Simulation summary

| crystal | space group | system | method | result |
|---|---|---|---|---|
| tetragonal ZrNb2O | P4/nmm, #129 | spin-orbit: if heavy | r2SCAN with the coupling to phonons | Sommerfeld coefficient γ in r2SCAN, with any correction for spin-orbit coupling 20.79 mJ/(mol K²) |
| ScRu2 | P63/mmc | - | r2SCAN with the coupling to phonons | Sommerfeld coefficient γ in r2SCAN, with any correction for spin-orbit coupling 13.74 mJ/(mol K²) |
| rhombohedral Ge3Te4 | R-3m, #166 | - | Eliashberg theory (on r2SCAN's linear response, with PBEsol's spin-orbit correction) | Sommerfeld coefficient γ in r2SCAN, with any correction for spin-orbit coupling 21.71 mJ/(mol K²); superconducting temperature by anisotropic Eliashberg theory in r2SCAN, with any correction for spin-orbit coupling 5.6 K; electron-phonon coupling λ 1.01; superconducting temperature by isotropic Eliashberg theory in r2SCAN, with any correction for spin-orbit coupling 5.2 K; spread of the superconducting gap over the Fermi surface in r2SCAN, with any correction for spin-orbit coupling 23 %; London penetration depth without defects in r2SCAN, with any correction for spin-orbit coupling 73 nm |